DFT results

We ran r2SCAN+rVV10 on a film of Sn (100) on wurtzite-type ZnO (10−10) (remark: this method failed a lab check: a work of adhesion's change between two substrates) and found that its reversible work per unit area to separate the interface into two free surfaces is 0.92 J m⁻² and its adhesion work (no more than twice the surface energy of the metal) is 0.92 J m⁻². When NiCu₃Au₄ (No. 47) is calculated with DFT (r2SCAN), the ε2^inter(3 eV) is 7.9 and the ε2^inter(5 eV) is 5.1. We ran optB86b-vdW on hafnium disulphide (No. 194) and found that its ρ_calc is 6.08 g/cm^3 and its decomposition energy (negative if stable) is 216 meV atom⁻¹. When HfS2 (hexagonal, P-3m1) is measured, the density is 6 g/cm³. We ran vdW-DF3-opt2 on zirconium dialuminide (No. 191) (-4.5% [1-100] uniaxial strain, lateral dimensions fixed) and found that its wavenumber of the lowest-lying optical phonon at the Brillouin zone centre (negative if imaginary) is 139.1 cm⁻¹. We ran hybrid DFT (HSE06) on AgMgNiF6 (C2/c) and found that its max. abs. magnetic moment per Ni atom (within atomic spheres) is 1.72 μ_B and its max. abs. magnetic moment per Ag atom (within atomic spheres) is 0.65 μ_B. When Sr₃TbRhO₆ (No. 167) is calculated with DFT (r2SCAN) (remark: 4f levels left out), the distance to the convex hull is 0.0 meV atom⁻¹ and the ρ_calc is 6.57 g/cm^3. We ran r2SCAN+rVV10 on terbium disulfide (No. 129) and found that its volume is 19.6 Å³ per atom. We ran DFT (r2SCAN) on Ba3Ga2Al3 (P63/mmc) and found that its ε2^inter(0.5 eV) is 23, its ε2^inter(0.75 eV) is 31, its ε2^inter(1 eV) is 29, its ε2^inter(1.25 eV) is 20, its ε2^inter(1.5 eV) is 25 and its ε2^inter(2 eV) is 21. When MgRuCo₂C (No. 123) is calculated with DFT-PBEsol, the density of states within about 0.4 eV of the Fermi energy is 0.960 states/eV per atom, the spin polarisation near the Fermi level is -41.08 % and the maximum spin magnetic moment on a single atom is 0.834 μ_B. We ran hybrid DFT (HSE06) on interstitial Cl in amorphous Nb2O5 (mean over sites) (remark: this method failed its lab check; a learned potential made the glass) and found that its (+/0) donor level above the valence band is 2.59 eV, its (+/0) donor level below the conduction band is 1.73 eV, its (0/-) acceptor level above the valence band is 1.38 eV, its (0/-) acceptor level below the conduction band is 2.93 eV, its (+/-) transition level above the valence band is 1.98 eV and its (+/-) transition level below the conduction band is 2.33 eV. We ran r2SCAN+rVV10 on C4H3Br3N2 (P-1) and found that its calculated bandgap energy is 3.51 eV. We ran r2SCAN+U on Lu₃BiMo₂O₁₂ (No. 5) and found that its total magnetic moment per atom is 0.00 μ_B/atom.